Calculated properties

Q: What does DFT (r2SCAN) give for trigonal Np2AsH2Se in P-3m1?
A: The neptunium 6d occupation number per atom is 2.3, the neptunium 5f occupation number per atom is 4.1, the occupied Np 5f band centre relative to EF is -0.70 eV, the arsenic 4s occupation number per atom is 1.4, the occupied As 4s band centre relative to EF is -10.11 eV and the arsenic 4p occupation number per atom is 3.5.

Q: What does r2SCAN+U give for monoclinic NiHgGe2O6 in C2/c?
A: The mercury 5d occupation number per atom is 9.9, the Hg 5d-band center vs. VBM (occupied states) is -4.84 eV, the nickel 3d occupation number per atom is 8.2, the Ni 3d-band center vs. VBM (occupied states) is -2.30 eV, the germanium 4s occupation number per atom is 0.5 and the Ge 4s-band center vs. VBM (occupied states) is -7.73 eV.

Task: estimate the DFT (r2SCAN) result for tetragonal Al4Ga3ZnSr2 in P-4m2.
Answer: aluminum 3p occupation number per atom 2.4 and occupied Al 3p band centre relative to EF -3.27 eV

Q: What does DFT (r2SCAN) give for Zr3Pd2Cu in P4/mmm?
A: The zirconium 4d occupation number per atom is 3.0, the occupied Zr 4d band centre relative to EF is -2.24 eV, the palladium 4d occupation number per atom is 9.2, the occupied Pd 4d band centre relative to EF is -3.91 eV, the copper 3d occupation number per atom is 9.6 and the occupied Cu 3d band centre relative to EF is -3.28 eV.

Q: What does r2SCAN+rVV10 give for monoclinic C12H4Cl4S4 in P2_1/c?
A: The carbon 2p occupation number per atom is 3.0, the hydrogen 1s occupation number per atom is 0.7, the H 1s-band center vs. VBM (occupied states) is -6.16 eV, the sulfur 3p occupation number per atom is 4.1, the S 3p-band center vs. VBM (occupied states) is -3.10 eV and the chlorine 3p occupation number per atom is 5.1.

Q: What does DFT (r2SCAN) give for monoclinic IrYO5 in C2/c?
A: The yttrium 4d occupation number per atom is 1.1, the occupied Y 4d band centre relative to EF is -3.21 eV, the iridium 5d occupation number per atom is 5.8, the occupied Ir 5d band centre relative to EF is -5.78 eV, the oxygen 2p occupation number per atom is 4.8 and the occupied O 2p band centre relative to EF is -3.15 eV.

Q: What does r2SCAN+U give for monoclinic CsCrP2O8 in C2/m?
A: The oxygen 2p occupation number per atom is 4.9 and the occupied O 2p band centre relative to EF is -3.02 eV.

Q: What does DFT (r2SCAN) give for tetragonal Al5NiTi in P4/mmm?
A: The titanium 3d occupation number per atom is 3.1, the occupied Ti 3d band centre relative to EF is -2.12 eV, the nickel 3d occupation number per atom is 8.9, the occupied Ni 3d band centre relative to EF is -3.08 eV, the aluminum 3p occupation number per atom is 2.2 and the occupied Al 3p band centre relative to EF is -4.18 eV.

Task: estimate the r2SCAN+rVV10 result for hexagonal CoK6Se4 in P6_3mc.
Answer: potassium 3p occupation number per atom 6.0, K 3p-band center vs. VBM (occupied states) -13.97 eV, cobalt 3d occupation number per atom 7.5, Co 3d-band center vs. VBM (occupied states) -2.11 eV, selenium 4p occupation number per atom 5.3 and Se 4p-band center vs. VBM (occupied states) -1.44 eV

Q: What does r2SCAN+rVV10 give for sylvanite AuAgTe4?
A: The tellurium 5p occupation number per atom is 4.2 and the occupied Te 5p band centre relative to EF is -3.22 eV.

Task: estimate the DFT (r2SCAN) result for tetragonal Ga2Pd2Ca in I4/mmm.
Answer: palladium 4d occupation number per atom 9.3, occupied Pd 4d band centre relative to EF -3.48 eV, gallium 4s occupation number per atom 1.3, occupied Ga 4s band centre relative to EF -6.72 eV, gallium 4p occupation number per atom 2.4 and occupied Ga 4p band centre relative to EF -2.87 eV

Q: What does r2SCAN+U give for monoclinic CoCuAg2O4 in P2/m?
A: The silver 4d occupation number per atom is 9.7, the Ag 4d-band center vs. VBM (occupied states) is -3.77 eV, the copper 3d occupation number per atom is 9.0, the Cu 3d-band center vs. VBM (occupied states) is -5.08 eV, the cobalt 3d occupation number per atom is 7.1 and the Co 3d-band center vs. VBM (occupied states) is -2.52 eV.

Task: estimate the r2SCAN+rVV10 result for monoclinic BrF4·2HF in Pc.
Answer: hydrogen 1s occupation number per atom 0.3, H 1s-band center vs. VBM (occupied states) -6.45 eV, bromine 4p occupation number per atom 2.7, Br 4p-band center vs. VBM (occupied states) -5.44 eV, fluorine 2p occupation number per atom 5.4 and F 2p-band center vs. VBM (occupied states) -2.98 eV

Task: estimate the DFT (r2SCAN) result for cubic Ni4NbMg in F-43m.
Answer: niobium 4d occupation number per atom 4.5, occupied Nb 4d band centre relative to EF -2.93 eV, nickel 3d occupation number per atom 8.9 and occupied Ni 3d band centre relative to EF -2.34 eV

Q: What does DFT (r2SCAN) give for orthorhombic PtPdNb in Cmcm?
A: The niobium 4d occupation number per atom is 4.2, the occupied Nb 4d band centre relative to EF is -2.79 eV, the palladium 4d occupation number per atom is 9.2, the occupied Pd 4d band centre relative to EF is -3.35 eV, the platinum 5d occupation number per atom is 8.8 and the occupied Pt 5d band centre relative to EF is -3.97 eV.

Q: What does r2SCAN+rVV10 give for rhombohedral Rb2ICl in R-3m?
A: The rubidium 4p occupation number per atom is 6.0, the Rb 4p-band center vs. VBM (occupied states) is -9.43 eV, the iodine 5p occupation number per atom is 5.7, the I 5p-band center vs. VBM (occupied states) is -0.48 eV, the chlorine 3p occupation number per atom is 5.8 and the Cl 3p-band center vs. VBM (occupied states) is -1.54 eV.

Task: estimate the DFT (r2SCAN) result for PuPd in Pnma.
Answer: plutonium 6d occupation number per atom 2.1, occupied Pu 6d band centre relative to EF -2.43 eV, plutonium 5f occupation number per atom 5.3, occupied Pu 5f band centre relative to EF -1.07 eV, palladium 4d occupation number per atom 9.2 and occupied Pd 4d band centre relative to EF -3.53 eV

Task: estimate the r2SCAN+rVV10 result for monoclinic BaKAsS3 in P2_1/c.
Answer: arsenic 4p occupation number per atom 2.9, sulfur 3p occupation number per atom 4.9 and S 3p-band center vs. VBM (occupied states) -1.93 eV

Task: estimate the DFT (r2SCAN) result for tetragonal Li2Rb3F5 in I4/mmm.
Answer: rubidium 4p occupation number per atom 6.0, Rb 4p-band center vs. VBM (occupied states) -7.30 eV, fluorine 2p occupation number per atom 5.8 and F 2p-band center vs. VBM (occupied states) -0.74 eV

Q: What does DFT (r2SCAN) give for tetragonal Co3W in I4/mmm?
A: The tungsten 5d occupation number per atom is 5.0, the occupied W 5d band centre relative to EF is -3.64 eV, the cobalt 3d occupation number per atom is 7.8 and the occupied Co 3d band centre relative to EF is -2.27 eV.

Q: What does DFT (r2SCAN) give for trigonal SnIn2Ag in P-3m1?
A: The tin 5s occupation number per atom is 1.4, the occupied Sn 5s band centre relative to EF is -7.33 eV, the tin 5p occupation number per atom is 2.7 and the occupied Sn 5p band centre relative to EF is -3.15 eV.

Q: What does DFT (r2SCAN) give for hexagonal ZnMg2 in P-62m?
A: The zinc 3d occupation number per atom is 10 and the occupied Zn 3d band centre relative to EF is -7.60 eV.

Q: What does DFT (r2SCAN) give for trigonal Rh2InTe3 in P-3m1?
A: The indium 5s occupation number per atom is 1.4, the occupied In 5s band centre relative to EF is -4.85 eV, the indium 5p occupation number per atom is 1.6, the rhodium 4d occupation number per atom is 8.4, the occupied Rh 4d band centre relative to EF is -2.27 eV and the tellurium 5s occupation number per atom is 1.8.

Task: estimate the r2SCAN+rVV10 result for triclinic RbH2ICl8 in P-1.
Answer: rubidium 4p occupation number per atom 6.0, Rb 4p-band center vs. VBM (occupied states) -8.90 eV, hydrogen 1s occupation number per atom 0.4, H 1s-band center vs. VBM (occupied states) -5.11 eV, iodine 5p occupation number per atom 3.3 and chlorine 3p occupation number per atom 5.4

Q: What does DFT (r2SCAN) give for Cs2B12H12 in Fm-3?
A: The cesium 5p occupation number per atom is 6.0, the Cs 5p-band center vs. VBM (occupied states) is -5.97 eV, the boron 2p occupation number per atom is 2.4, the B 2p-band center vs. VBM (occupied states) is -2.08 eV, the hydrogen 1s occupation number per atom is 1.0 and the H 1s-band center vs. VBM (occupied states) is -2.25 eV.

Task: estimate the DFT (r2SCAN) result for orthorhombic GaZn3Ni4 in Pmma.
Answer: nickel 3d occupation number per atom 9.0, occupied Ni 3d band centre relative to EF -1.90 eV, zinc 3d occupation number per atom 10, occupied Zn 3d band centre relative to EF -7.52 eV, gallium 4s occupation number per atom 1.4 and occupied Ga 4s band centre relative to EF -7.70 eV

Task: estimate the DFT (r2SCAN) result for orthorhombic Pd2FeTe2 in Ibam.
Answer: tellurium 5p occupation number per atom 4.2 and occupied Te 5p band centre relative to EF -3.62 eV

Task: estimate the DFT (r2SCAN) result for hexagonal GaAgMg in P-62m.
Answer: silver 4d occupation number per atom 9.8, occupied Ag 4d band centre relative to EF -5.71 eV, gallium 4s occupation number per atom 1.5, occupied Ga 4s band centre relative to EF -6.35 eV, gallium 4p occupation number per atom 2.9 and occupied Ga 4p band centre relative to EF -3.15 eV

Q: What does DFT (r2SCAN) give for LiPaAsN in P4/nmm?
A: The arsenic 4p occupation number per atom is 4.0, the As 4p-band center vs. VBM (occupied states) is -2.07 eV, the nitrogen 2p occupation number per atom is 3.6 and the N 2p-band center vs. VBM (occupied states) is -4.02 eV.

Q: What does r2SCAN+rVV10 give for tetragonal BiAgCa2 in P4/mmm?
A: The silver 4d occupation number per atom is 9.9, the occupied Ag 4d band centre relative to EF is -4.64 eV, the bismuth 6s occupation number per atom is 1.9, the occupied Bi 6s band centre relative to EF is -10.77 eV, the bismuth 6p occupation number per atom is 4.7 and the occupied Bi 6p band centre relative to EF is -2.14 eV.

Task: estimate the DFT (r2SCAN) result for PdGaO2 in R-3m.
Answer: palladium 4d occupation number per atom 8.9, occupied Pd 4d band centre relative to EF -2.31 eV, gallium 4s occupation number per atom 0.5, occupied Ga 4s band centre relative to EF -7.70 eV, gallium 4p occupation number per atom 0.7 and occupied Ga 4p band centre relative to EF -5.72 eV

Task: estimate the r2SCAN+rVV10 result for orthorhombic CdCaBaSb2 in Cmc2_1.
Answer: barium 5p occupation number per atom 6.0, Ba 5p-band center vs. VBM (occupied states) -13.84 eV, cadmium 4d occupation number per atom 10, Cd 4d-band center vs. VBM (occupied states) -9.07 eV, antimony 5s occupation number per atom 1.8 and Sb 5s-band center vs. VBM (occupied states) -8.90 eV